First-principles data

rhombohedral InGa5Sb6 in R3 was studied in HSE06 hybrid DFT, where its unit cell volume (hexagonal axes) equals 1073 Å³, its number of formula units Z equals 3 and its volume per atom equals 29.81 Å³.
Within r2SCAN meta-GGA, BaCu2GeP3 in P42/mmc is found to have a unit cell volume (Z = 2) of 280.1 Å³ and a volume per atom of 20.01 Å³.
NbNiGe in P-62m was studied in LAK, where its unit cell volume (9 atoms) equals 132.7 Å³.
Within r2SCAN meta-GGA, Cd3ZnGe4O12 in I41/a is found to have a unit cell volume of 1837 Å³, a number of formula units Z of 8 and a volume per atom of 11.48 Å³.
ThOs2Ge2 in I4/mmm was studied in r2SCAN meta-GGA, where its unit-cell volume equals 183.9 Å³ and its number of atoms in the cell equals 10.
orthorhombic La3Co in Pnma was studied in r2SCAN meta-GGA, where its conventional cell volume equals 479.2 Å³ and its number of formula units Z equals 4.
Within DFT-LDA, orthorhombic SrPd2As2 in Fmmm is found to have a unit-cell volume of 378.7 Å³ and a number of formula units Z of 4.
triclinic Ge2ZrSnS2Se6 in P1 was studied in r2SCAN+rVV10, where its unit cell volume (12 atoms) equals 294.4 Å³.
orthorhombic Pr4Mg5Ge6 in Cmc21 was studied in r2SCAN meta-GGA, where its volume of the unit cell (60 atoms) equals 1434 Å³.
CsRb3Pt2Sb4 in Amm2 was studied in HSE06 hybrid DFT, where its unit cell volume equals 750.5 Å³, its number of formula units Z equals 2 and its volume per atom equals 37.53 Å³.
Within SCAN, wurtzite beryllium telluride in P63mc is found to have a cell volume (Z = 2) of 89.72 Å³.
cubic YB6 (yttrium hexaboride) in Pm-3m was studied in DFT (PBEsol), where its conventional cell volume (7 atoms) equals 67.69 Å³ and its volume per atom equals 9.670 Å³.